Ag2InGaGeO6 in C2, monoclinic
functional: HSE06
average distance between In and its 6 nearest neighbours: 2.156 angstrom
average distance between Ga and its 6 nearest neighbours: 2.014 angstrom